Simulation summary

La2ZnGeC6 (P-6m2) by GGA-PBEsol => formation energy -0.34 eV/atom
Ba2MgO2Cl2 (I4/mmm) by r²SCAN => formation energy -2.89 eV/atom
NbOBr2F (Imm2) by rev-vdW-DF2 => formation energy -1.94 eV/atom
ScAgGe2 (P4/mmm) by r²SCAN => formation energy -0.31 eV/atom
BaCa2Ag (Immm) by r²SCAN => formation energy -0.11 eV/atom
tetragonal NaBH4 (P4_2/nmc) by r²SCAN => formation energy -0.38 eV/atom; vs experimental value: NaBH4 (Fm-3m): formation enthalpy -188.6 kJ/mol, or -0.3258 eV/atom (298 K)
Sr3CaS4 (Cmmm) by HSE => formation energy -2.32 eV/atom
Al5NP3As (R3m) by r²SCAN => formation energy -0.66 eV/atom